r2SCAN gives Zr4LuLa2S10 (Cm) a unit cell volume of 729.6 Å³ and a number of formula units Z of 2.
CHGNet 0.3.0 (machine-learned potential) gives CuK2C2O6 (Fdd2) a unit cell volume (Z = 8) of 1322 Å³ and a volume per atom of 15.02 Å³.
PET-MAD-S 1.6 (machine-learned potential) gives SnAuSb2 (I-42d) a unit cell volume (Z = 4) of 518.6 Å³ and a volume per atom of 32.41 Å³.
r2SCAN predicts that Ga2NiMg (Cmcm) has a unit cell volume (Z = 4) of 243.8 Å³.
PBEsol predicts that CuNiZr4 (I422) has a volume of the conventional unit cell (Z = 2) of 215.9 Å³.
revPBE gives HfZrNbN3 (Imm2) a volume of the conventional unit cell of 141.4 Å³ and a number of formula units Z of 2.
r2SCAN gives AlAuRh2 (P4/mmm) a unit cell volume of 58.04 Å³, a number of atoms in the cell of 4 and a volume per atom of 14.51 Å³.
r2SCAN gives tungsten digermanide (WGe2) (Pnma) a unit cell volume (12 atoms) of 188.8 Å³ and a volume per atom of 15.74 Å³.
PBEsol gives Ni2PtPdSi4 (Pm) a unit cell volume (Z = 1) of 107.2 Å³ and a volume per atom of 13.40 Å³.
PBEsol predicts that ZnCdTe2 (I-42d) has a unit cell volume of 490.7 Å³ and a number of atoms in the cell of 16.
HSE06 gives HfKO3 (C2/m) a unit cell volume (Z = 4) of 285.2 Å³.
r2SCAN predicts that CoRh2IrS6 (R-3) has a volume of the unit cell (hexagonal axes) of 505.5 Å³ and a number of formula units Z of 3.
HSE06 gives Co2IrTi3 (P4/mmm) (remark: doubtful) a unit cell volume of 84.02 Å³ and a number of formula units Z of 1.
PBEsol gives AlTi4SiN2 (P-6m2) a volume of the unit cell of 99.55 Å³, a number of formula units Z of 1 and a volume per atom of 12.44 Å³.
BEEF-vdW predicts that ZnHgCd2Se3S (Pmm2) has a conventional cell volume (8 atoms) of 224.1 Å³ and a volume per atom of 28.01 Å³.
PBEsol gives IrAl2 (I4/mmm) a conventional cell volume of 84.84 Å³ and a number of atoms in the cell of 6.
PBE gives SbNbS4 (Cmmm) a unit-cell volume (12 atoms) of 287.0 Å³ and a volume per atom of 23.91 Å³.
HSE06 gives Mo3P (Pm-3n) a unit-cell volume (8 atoms) of 112.0 Å³ and a volume per atom of 14.00 Å³.
HSE06 predicts that Nb2LuYO8 (I-4) has a conventional cell volume (24 atoms) of 291.4 Å³.
r2SCAN predicts that Fe2Ca2Ge2N (C2/m) has a cell volume (14 atoms) of 237.3 Å³.
GFN1-xTB (tight binding) gives AlGa4BAs6 (P3m1) a volume of the conventional unit cell (12 atoms) of 261.1 Å³ and a volume per atom of 21.76 Å³.
PBEsol gives MgCs2Ge3Se8 (P212121) a volume of the unit cell (Z = 4) of 1724 Å³ and a volume per atom of 30.78 Å³.
PET-MAD-S 1.6+D3(BJ) (machine-learned potential) gives CsLi5Bi2 (P3m1) a unit cell volume of 220.2 Å³, a number of atoms in the cell of 8 and a volume per atom of 27.53 Å³.
rVV10 predicts that CuP2 (P21/c) has a cell volume (12 atoms) of 201.1 Å³.